With r2SCAN, we obtain for orthorhombic CaMnAl4 (Pmma, orthorhombic) a shortest Mn–Al distance of 2.40 Å and a shortest Ca–Mn distance of 2.93 Å.

With r²SCAN+U, we obtain for orthorhombic RbFeCl3·2H2O (Pcca, orthorhombic) a hull distance of 0.0 meV/atom and a crystal density of 2.70 g cm⁻³.

With r2SCAN, we obtain for tetragonal ZrFeRhSi2 (I-4m2, tetragonal) a Vzz at the Rh nucleus of 3.03 ×10²¹ V/m², a Rh-site field-gradient asymmetry parameter of 0.26, a Vzz at the Si nucleus of 1.02 ×10²¹ V/m² and a Si-site field-gradient asymmetry parameter of 0.60.

With r2SCAN, we obtain for Ca3ZnGa (Cmcm) a density of states at the Fermi energy of 0.58 per eV per atom.

Calculations on triclinic Sr2YF8 (P-1, triclinic) with HSE06 yield a calculated direct band gap of 2.43 eV.

With r2SCAN, we obtain for monoclinic Sc4AsSe2S (P2/m, monoclinic) a K0 of 91 GPa.

With HSE06, we obtain for trigonal MoCr3Al2C2 (P3m1, trigonal) a density of states within about 0.2 eV of the Fermi energy of 0.328 states/eV per atom, a GH of 157.4 GPa, a Hill-averaged Young's modulus of 380.8 GPa, an elastic modulus C11 of 426.8 GPa, an elastic modulus C12 of 102.8 GPa and an elastic modulus C13 of 129.8 GPa.

With LDA, we obtain for tetragonal MgTaIr2 (P4/mmm, tetragonal) a volume of 15 Å^3/atom.